First-principles data

r²SCAN+rVV10 predicts that the (10-10) facet of GaGeSb (P-3m1, #164) (top layer 2 Ga, then GeSb) has a work function of 3.99 eV. DFT-r2SCAN predicts that the (010) facet of FeCo5Al6 (Cmmm, #65) (top layer Co2Al2, then FeCoAl2) has a work function of 4.95 eV. DFT-r2SCAN gives the (110) facet of Cs2TaF2Br4 (C2/m, #12) (slab thickness = 12.2 Å) a work function of 3.46 eV. r²SCAN+rVV10 predicts that the (110) facet of YScZnIn (F-43m, #216) (slab thickness = 7.5 Å) has a work function of 3.91 eV. DFT-r2SCAN predicts that the (110) surface of A15 Mo3Al (Pm-3n) (ending in half a plane of Al over Mo) has a work function of 4.45 eV. DFT-r2SCAN predicts that the (001) facet of RuGa2 (Fddd, #70) (top layer RuGa2, then RuGa2) has a work function of 4.44 eV. DFT-r2SCAN gives the (110) facet of ThMnAl (Imma, #74) a work function of 3.42 eV. DFT-r2SCAN gives the (010) facet of Cu2AuGa (Pmmn, #59) (top layer half a layer of AuGa, then 2 Cu) a work function of 4.71 eV.